With DFT (r2SCAN), we obtain for orthorhombic PdAs<sub>2</sub> (Pnnm) a NN As–As separation of 2.43 Å and a minimum Pd–As interatomic distance of 2.49 Å.
With DFT (r2SCAN), we obtain for hexagonal Mn<sub>6</sub>TiGe<sub>6</sub> (P6/mmm) a minimum Mn–Ge interatomic distance of 2.50 Å and a minimum Ti–Ge interatomic distance of 2.67 Å.
With DFT (r2SCAN), we obtain for monoclinic Zn<sub>3</sub>MgLa<sub>6</sub> (P2<sub>1</sub>/m) a NN La–La separation of 3.11 Å, a minimum La–Zn interatomic distance of 3.13 Å and a minimum La–Mg interatomic distance of 3.36 Å.
Calculations on SrLaAuS3 (Cmcm) with DFT (r2SCAN) yield a minimum Au–S interatomic distance of 2.49 Å, a minimum La–S interatomic distance of 2.92 Å and a minimum Sr–S interatomic distance of 3.00 Å.
With DFT (r2SCAN), we obtain for MoPd5 (Cmmm) a NN Pd–Pd separation of 2.70 Å and a minimum Mo–Pd interatomic distance of 2.71 Å.
With r2SCAN+rVV10, we obtain for monoclinic AgCa<sub>2</sub>SbSe<sub>4</sub> (P2/m) a minimum Sb–Se interatomic distance of 2.87 Å, a minimum Ag–Se interatomic distance of 2.91 Å and a minimum Ca–Se interatomic distance of 2.92 Å.
With DFT (r2SCAN), we obtain for rhombohedral Pt<sub>2</sub>Ba<sub>3</sub>O<sub>9</sub> (R-3c) a minimum Pt–O interatomic distance of 1.90 Å and a minimum Ba–O interatomic distance of 2.85 Å.
Calculations on monoclinic CrSb<sub>2</sub>S<sub>6</sub> (C2/m) with r2SCAN+rVV10 yield a minimum Cr–S interatomic distance of 2.40 Å and a minimum Sb–S interatomic distance of 2.49 Å.
Calculations on HoPdAs (Pnma) with DFT (r2SCAN) yield a minimum Pd–As interatomic distance of 2.60 Å and a minimum Ho–As interatomic distance of 2.89 Å.
With DFT (r2SCAN), we obtain for orthorhombic Sn<sub>3</sub>In<sub>2</sub>Mg<sub>2</sub> (Cmmm) a NN In–In separation of 2.99 Å, a minimum Mg–In interatomic distance of 3.16 Å, a minimum In–Sn interatomic distance of 3.19 Å and a NN Sn–Sn separation of 3.27 Å.
With r2SCAN+rVV10, we obtain for C3H6BrLiN2 (P21/c) a minimum C–H interatomic distance of 1.09 Å, a minimum C–N interatomic distance of 1.17 Å, a minimum Li–N interatomic distance of 1.98 Å and a minimum Li–Br interatomic distance of 2.50 Å.
With DFT (r2SCAN), we obtain for Zn2OSe (I-42d) a minimum Zn–O interatomic distance of 2.01 Å and a minimum Zn–Se interatomic distance of 2.44 Å.
Calculations on tetragonal In<sub>3</sub>ZnLa<sub>4</sub> (P4/mmm) with DFT (r2SCAN) yield a minimum La–Zn interatomic distance of 3.24 Å and a minimum La–In interatomic distance of 3.42 Å.
With DFT (r2SCAN), we obtain for cubic Pd<sub>4</sub>CaBa (F-43m) a NN Pd–Pd separation of 2.76 Å, a minimum Ba–Pd interatomic distance of 3.26 Å and a minimum Ca–Pd interatomic distance of 3.26 Å.
With r2SCAN+U, we obtain for triclinic CrZnSiO<sub>5</sub> (P-1) a minimum Si–O interatomic distance of 1.62 Å, a minimum Cr–O interatomic distance of 1.84 Å and a minimum Zn–O interatomic distance of 1.97 Å.
Calculations on hexagonal Zr<sub>2</sub>Sc (P6/mmm) with DFT (r2SCAN) yield a NN Zr–Zr separation of 2.89 Å and a NN Sc–Sc separation of 3.17 Å.
Calculations on orthorhombic NbHfP (Pnma) with DFT (r2SCAN) yield a minimum Nb–P interatomic distance of 2.53 Å and a minimum Hf–P interatomic distance of 2.69 Å.
Calculations on orthorhombic AuCeRbS<sub>3</sub> (Cmcm) with r2SCAN+rVV10 yield a minimum Au–S interatomic distance of 2.42 Å, a minimum Ce–S interatomic distance of 2.75 Å and a minimum Rb–S interatomic distance of 3.31 Å.
Calculations on trigonal MnCdPoO<sub>6</sub> (P-31c) with DFT (r2SCAN) yield a minimum Mn–O interatomic distance of 1.89 Å, a minimum Po–O interatomic distance of 2.05 Å and a minimum Cd–O interatomic distance of 2.32 Å.
With DFT (r2SCAN), we obtain for orthorhombic GaZn<sub>3</sub>Rh<sub>3</sub> (Cmmm) a minimum Rh–Ga interatomic distance of 2.53 Å and a minimum Rh–Zn interatomic distance of 2.54 Å.
With DFT (r2SCAN), we obtain for hexagonal PtGdP (P-6m2) a minimum Pt–P interatomic distance of 2.38 Å and a minimum Gd–Pt interatomic distance of 3.10 Å.
Calculations on Cu6TaNbTe8 (P-4m2) with r2SCAN+rVV10 yield a minimum Cu–Te interatomic distance of 2.59 Å, a minimum Nb–Te interatomic distance of 2.65 Å and a minimum Ta–Te interatomic distance of 2.65 Å.
Calculations on C24H10Br2F8N4 (P-1) with r2SCAN+rVV10 yield a minimum C–H interatomic distance of 1.08 Å, a NN N–N separation of 1.27 Å, a minimum C–F interatomic distance of 1.33 Å, a minimum C–N interatomic distance of 1.33 Å, a NN C–C separation of 1.35 Å and a minimum C–Br interatomic distance of 1.89 Å.
With r2SCAN+rVV10, we obtain for Sn3Sb (P4/mmm) a minimum Sn–Sb interatomic distance of 3.04 Å and a NN Sn–Sn separation of 3.04 Å.
Calculations on Zr4ZnAl (I422) with DFT (r2SCAN) yield a minimum Zn–Al interatomic distance of 2.49 Å and a minimum Zr–Zn interatomic distance of 2.94 Å.
With DFT (r2SCAN), we obtain for tetragonal PdIr<sub>15</sub>Fe<sub>4</sub> (P4/mmm) a minimum Fe–Ir interatomic distance of 2.66 Å, a NN Ir–Ir separation of 2.68 Å and a minimum Ir–Pd interatomic distance of 2.70 Å.
Calculations on Na3PmCl6 (R3) with r2SCAN+rVV10 yield a minimum Pm–Cl interatomic distance of 2.71 Å and a minimum Na–Cl interatomic distance of 2.73 Å.
Calculations on monoclinic AuRhBa<sub>3</sub> (P2<sub>1</sub>/m) with DFT (r2SCAN) yield a NN Rh–Rh separation of 2.53 Å, a minimum Ba–Rh interatomic distance of 2.98 Å and a minimum Ba–Au interatomic distance of 3.41 Å.
Calculations on AgMg2InSe4 (Cm) with r2SCAN+rVV10 yield a minimum Mg–Se interatomic distance of 2.52 Å, a minimum In–Se interatomic distance of 2.54 Å and a minimum Ag–Se interatomic distance of 2.58 Å.
Calculations on PdPt2In4 (R-3m) with DFT (r2SCAN) yield a minimum Pt–In interatomic distance of 2.69 Å and a minimum Pd–Pt interatomic distance of 2.77 Å.
With DFT (r2SCAN), we obtain for Ca2PtCu3Sn4 (P-4m2) a minimum Cu–Sn interatomic distance of 2.52 Å, a minimum Pt–Sn interatomic distance of 2.63 Å and a minimum Ca–Sn interatomic distance of 3.37 Å.
Calculations on SrEu2V2O8 (R-3m) with DFT (r2SCAN) yield a minimum V–O interatomic distance of 1.70 Å, a minimum Eu–O interatomic distance of 2.37 Å and a minimum Sr–O interatomic distance of 2.60 Å.